{"compound": "orthorhombic Cd5MgTe6", "space_group": "C222", "method": "hybrid DFT (HSE06)", "calculated smallest direct gap [eV]": 1.777, "hole mass (harmonic mean over directions) [m_e]": 0.258}
{"compound": "monoclinic EuGe2Na4S6", "space_group": "C2", "method": "r2SCAN shifted to the HSE06 gap", "calculated onset above band gap [eV]": 0.07, "onset of direct absorption at 10 per μm [eV]": 2.83, "direct absorption at 589 nm [per μm]": 0.00, "efficiency of an ideal solar cell 0.5 μm thick by direct absorption [%]": 10.3}
{"compound": "monoclinic CeCl4Ra", "space_group": "C2/c", "method": "r2SCAN+U", "energy above hull [meV/atom]": 0.0, "density [g/cm³]": 4.47}
{"compound": "SrCaPdAg", "space_group": "Amm2", "method": "DFT (r2SCAN)", "nearest neighbours (Pd–Ag) [Å]": 2.80, "nearest neighbours (Ca–Ag) [Å]": 3.12, "nearest neighbours (Sr–Pd) [Å]": 3.17}